Calculated properties

PBEsol predicts that HfTiMoPd intermetallic (P4mm) has a mean ρ$_{0}$ × λ over crystal directions of 12.29 10⁻¹⁶ Ω m², an in-plane ρλ product of 10.60 10⁻¹⁶ Ω m², a ρ × λ parallel to the c axis of 18.06 10⁻¹⁶ Ω m², a ν$_{VRH}$ of 0.344, a polycrystalline longitudinal elastic wave velocity v$_{l}$ of 4.847 km s⁻¹ and a polycrystalline transverse sound velocity of 2.364 km s⁻¹.

PBEsol gives NbRhPtPd intermetallic (I$\bar{4}$m2) a mean ρ$_{0}$ × λ over crystal directions of 11.69 10⁻¹⁶ Ω m², an in-plane ρλ product of 13.04 10⁻¹⁶ Ω m², a ρ × λ parallel to the c axis of 9.676 10⁻¹⁶ Ω m², a ν$_{VRH}$ of 0.308, a polycrystalline longitudinal elastic wave velocity v$_{l}$ of 5.481 km s⁻¹ and a polycrystalline transverse sound velocity of 2.887 km s⁻¹.

PBEsol gives WAl$_{2}$Cu intermetallic (P4/mmm) a mean ρ$_{0}$ × λ over crystal directions of 8.323 10⁻¹⁶ Ω m², an in-plane ρλ product of 8.041 10⁻¹⁶ Ω m², a ρ × λ parallel to the c axis of 8.950 10⁻¹⁶ Ω m², a ν$_{VRH}$ of 0.342, a polycrystalline longitudinal elastic wave velocity v$_{l}$ of 5.219 km s⁻¹ and a polycrystalline transverse sound velocity of 2.558 km s⁻¹.